According to r2SCAN, Rh7Zn (Fm-3m) has an energy above hull (E_hull) of 15 meV per atom, a cohesive energy of the solid of 5.04 eV/atom, a N(EF) of 1.02 per eV per atom, a band value of the electronic specific heat coefficient of 19.28 mJ/(mol K²) and a density of 11.94 g/cm3.
According to r2SCAN, NaBeVSe3 (Cmcm) has an energy above hull (E_hull) of 53 meV per atom, a cohesive energy of the solid of 3.88 eV/atom, a N(EF) of 0.05 per eV per atom, a band value of the electronic specific heat coefficient of 0.72 mJ/(mol K²) and a density of 4.35 g/cm3.
At the r2SCAN level, Zr3Ni2IrZn3 (P-62m) shows an energy above hull (E_hull) of 73 meV per atom, a cohesive energy of the solid of 4.71 eV/atom, a N(EF) of 0.64 per eV per atom, a band value of the electronic specific heat coefficient of 13.50 mJ/(mol K²), a density of 9.05 g/cm3 and a ΔHf (incl. SOC) of -0.495 eV/atom.
At the r2SCAN level, Y2NiGa12 (P4/nbm) shows an energy above hull (E_hull) of 0.0 meV per atom, a cohesive energy of the solid of 3.53 eV/atom, a N(EF) of 0.23 per eV per atom, a band value of the electronic specific heat coefficient of 8.2 mJ/(mol K²) and a density of 6.63 g/cm3.
According to r2SCAN, ZrVFe (Amm2) has an energy above hull (E_hull) of 11 meV per atom, a cohesive energy of the solid of 5.10 eV/atom, a N(EF) of 0.76 per eV per atom, a band value of the electronic specific heat coefficient of 5.40 mJ/(mol K²) and a density of 6.97 g/cm3.
At the r2SCAN level, SrMgPt2Sn (I-4m2) shows an energy above hull (E_hull) of 48 meV per atom, a cohesive energy of the solid of 4.50 eV/atom, a N(EF) of 0.43 per eV per atom, a band value of the electronic specific heat coefficient of 5.10 mJ/(mol K²), a density of 9.29 g/cm3 and a ΔHf (incl. SOC) of -0.849 eV/atom.
According to r2SCAN, Fe7Ni2 (P-3m1) has an energy above hull (E_hull) of 24 meV per atom, a cohesive energy of the solid of 4.70 eV/atom, a N(EF) of 0.58 per eV per atom, a band value of the electronic specific heat coefficient of 12.24 mJ/(mol K²) and a density of 8.08 g/cm3.
At the r2SCAN level, SrLa2Pt (R3m) shows an energy above hull (E_hull) of 64 meV per atom, a cohesive energy of the solid of 4.46 eV/atom, a N(EF) of 0.95 per eV per atom, a band value of the electronic specific heat coefficient of 8.92 mJ/(mol K²), a density of 5.73 g/cm3 and a ΔHf (incl. SOC) of -0.613 eV/atom.
According to r2SCAN, Zr6FeAl2H10 (P-62c) has an energy above hull (E_hull) of 130 meV per atom, a cohesive energy of the solid of 4.12 eV/atom, a N(EF) of 0.28 per eV per atom, a band value of the electronic specific heat coefficient of 12.3 mJ/(mol K²) and a density of 5.47 g/cm3.
At the r2SCAN level, Mg3Pd2Au2 (C2/m) shows an energy above hull (E_hull) of 64 meV per atom, a cohesive energy of the solid of 3.46 eV/atom, a N(EF) of 0.30 per eV per atom, a band value of the electronic specific heat coefficient of 5.04 mJ/(mol K²), a density of 9.75 g/cm3 and a ΔHf (incl. SOC) of -0.577 eV/atom.
According to r2SCAN+rVV10, TiTe5 (Cmcm) has an energy above hull (E_hull) of 5 meV per atom, a cohesive energy of the solid of 3.32 eV/atom, a N(EF) of 0.11 per eV per atom, a band value of the electronic specific heat coefficient of 1.62 mJ/(mol K²), a density of 5.94 g/cm3 and a ΔHf (incl. SOC) of -0.405 eV/atom.
According to r2SCAN, CsCuIrS3 (P21/m) has an energy above hull (E_hull) of 37 meV per atom, a cohesive energy of the solid of 4.12 eV/atom, a N(EF) of 0.33 per eV per atom, a band value of the electronic specific heat coefficient of 4.68 mJ/(mol K²), a density of 5.91 g/cm3 and a ΔHf (incl. SOC) of -0.697 eV/atom.
At the r2SCAN level, WMnP (Pnma) shows an energy above hull (E_hull) of 107 meV per atom, a cohesive energy of the solid of 5.17 eV/atom, a N(EF) of 0.42 per eV per atom, a band value of the electronic specific heat coefficient of 2.97 mJ/(mol K²), a density of 11.87 g/cm3 and a ΔHf (incl. SOC) of -0.293 eV/atom.
At the r2SCAN level, CeRh3B2 (P6/mmm) shows an energy above hull (E_hull) of 0.0 meV per atom, a cohesive energy of the solid of 6.21 eV/atom, a N(EF) of 0.50 per eV per atom, a band value of the electronic specific heat coefficient of 7.08 mJ/(mol K²) and a density of 9.78 g/cm3. When CeRh3B2 (P6/mmm) is measured, the Sommerfeld coefficient is 16.02 mJ/(mol K²).
At the r2SCAN level, Y2NiRh4As3 (P-4m2) shows an energy above hull (E_hull) of 53 meV per atom, a cohesive energy of the solid of 5.22 eV/atom, a N(EF) of 0.50 per eV per atom, a band value of the electronic specific heat coefficient of 11.9 mJ/(mol K²) and a density of 8.51 g/cm3.
According to r2SCAN, Ag4Zn2Al3 (C2/m) has an energy above hull (E_hull) of 38 meV per atom, a cohesive energy of the solid of 2.81 eV/atom, a N(EF) of 0.25 per eV per atom, a band value of the electronic specific heat coefficient of 5.22 mJ/(mol K²) and a density of 7.30 g/cm3.